DFT results

compound, space group, functional, permittivity at 633 nm (ε1), permittivity at 633 nm (ε2)
PdAgZn₃, #11, r2SCAN meta-GGA, -17, 12
Y3Bi2Se, P-3m1, r²SCAN+rVV10, 11, 11
BiZrO₄, #65, r2SCAN meta-GGA, 5.0, 0.08
Y₂CuGa₅, #107, r2SCAN meta-GGA, -7.7, 35
ordered LaIn₁.₅Ga₀.₅, #25, r2SCAN meta-GGA, 2.2, 15
Sr2In17, R-3m, r2SCAN meta-GGA, -27, 20
CoNi, #12, r2SCAN meta-GGA, -14, 31
Ta₂GeB, #194, r2SCAN meta-GGA, 6.0, 18
ScHfRuIr, #216, r2SCAN meta-GGA, -1.9, 16
Ti₄MnRh₅, #123, r2SCAN meta-GGA, 5.9, 18
Ag₂AuF, #123, r2SCAN meta-GGA, 0.96, 1.9
Sc2AsS, P63/mmc, r2SCAN meta-GGA, 4.5, 6.2